Computed values

Stillinger-Weber (force field) run on ordered ZnS0.25Se0.25Te0.5 (space group Cm) finished: cell volume V = 399.1 Å³, number of atoms in the cell = 16, volume per atom = 24.94 Å³